First-principles data

In2AlGaS4 (space group Cm) by DFT (PBEsol) => volume of the conventional unit cell 369.2 Å³, number of formula units Z 2